Calculated properties

r2SCAN with HSE06 band edges predicts that O vacancy in CaSi2O5 (P-1) (site 2i at 0.07 0.2 0.39) has a trap level Et − Ev (2+/0) of 3.54 eV, a trap depth Ec − Et (2+/0) of 3.39 eV, a trap level Et − Ev (0/-) of 6.36 eV, a trap depth Ec − Et (0/-) of 0.58 eV, a trap level Et − Ev (-/2-) of 6.64 eV and a trap depth Ec − Et (-/2-) of 0.30 eV.